Crystal  Symmetry  Method  Remark  Result
lanthanum aluminum silicide (La$_{2}$AlSi)  Amm2  PET-OMAD-S (machine-learned potential)  -  unit cell volume (8 atoms) 212.1 Å³
magnesium tin sulfide (Mg$_{2}$SnS$_{4}$)  Fd-3m  r²SCAN+rVV10  -  unit cell volume (Z = 8) 1174 Å³
Ag2 Al1 Ga1 Ge1 O6  C2  MACE-MPA-0 (machine-learned potential)  -  unit cell volume (22 atoms) 283.8 Å³; volume per atom 12.90 Å³
TaNbCo$_{10}$ intermetallic  C2/m  DFT-PBEsol  -  cell volume 270.4 Å³; number of formula units Z 2; volume per atom 11.27 Å³
L12 NiPt$_{3}$  -  DFT (r2SCAN)  -  unit cell volume (Z = 1) 57.20 Å³
MnFePtNi$_{5}$ intermetallic  Immm  DFT-PBEsol  -  unit cell volume 365.1 Å³; number of formula units Z 4
TiTaFe$_{2}$ intermetallic  Fm-3m  DFT (r2SCAN)  doubtful  unit-cell volume 220.1 Å³; number of formula units Z 4
MoIrAl$_{3}$ intermetallic  Fm-3m  DFT (r2SCAN)  -  unit cell volume 1772 Å³; number of atoms in the cell 120
V5C2N3  I4/mmm  DFT (r2SCAN)  -  unit cell volume (20 atoms) 177.6 Å³
ordered YSe$_{0.5}$S$_{0.5}$  P4/mmm  PET-OMAD-S (machine-learned potential)  -  cell volume V (4 atoms) 86.66 Å³; volume per atom 21.67 Å³
O3 Pb1 Si1  Pm-3m  MACE-MPA-0 (machine-learned potential)  -  cell volume V (5 atoms) 53.62 Å³
Ga5N3O3  Pmm2  r²SCAN+D3(BJ)  -  unit cell volume 134.1 Å³; number of atoms in the cell 11
potassium sodium oxide (KNaO)  Cmmm  hybrid DFT (HSE06)  -  unit cell volume 250.0 Å³; number of atoms in the cell 12
O7 P2 Si1  R-3  DFT (r2SCAN)  -  volume of the conventional unit cell (hexagonal axes, 30 atoms) 348.0 Å³; volume per atom 11.60 Å³
IrO3  P6322  DFT (LDA)  -  cell volume 80.75 Å³; number of atoms in the cell 8
Pd$_{5}$Mn intermetallic  Cmmm  SevenNet-l3i5 (machine-learned potential)  -  cell volume V 182.1 Å³; number of formula units Z 2